DFT results

compound, space group, theory, interband ε2 (0.5 eV), interband ε2 (0.75 eV), interband ε2 (1 eV), interband ε2 (1.25 eV), interband ε2 (1.5 eV), interband ε2 (2 eV)
Y4PtTe2S, P2/m, r²SCAN+rVV10, 41, 28, 14, 8.6, 5.3, 4.7
SrMg₁₀Ag₂, "Fmmm, no. 69", DFT-r2SCAN, 142, 61, 35, 27, 22, 13